{"compound": "WF₅", "space_group": "C2/c", "method": "r²SCAN+rVV10", "mean density of states in a window of roughly ±0.4 eV centred on EF [states/eV per atom]": 0.547, "ω_max(Γ) of the simulation cell [cm^-1]": 729.5}
{"compound": "Hf2Zr3NbN6", "space_group": "P4mm", "system": "C substituting for N (next to 1 Hf and 5 Zr), 8.33% C", "method": "vdW-DF3-opt2", "mean density of states in a window of roughly ±0.4 eV centred on EF [states/eV per atom]": 0.315}
{"compound": "TaNb₂WTe₈", "space_group": "P-6m2", "method": "DFT-LDA", "mean density of states in a window of roughly ±0.4 eV centred on EF [states/eV per atom]": 0.636}
{"compound": "Hf₃Ru₆InGa₂", "space_group": "Immm", "method": "HSE", "mean density of states in a window of roughly ±0.4 eV centred on EF [states/eV per atom]": 0.644, "enthalpy of mixing ΔH_mix from the Fm-3m end members HfRu₂In and HfRu₂Ga [meV per atom]": 8.289}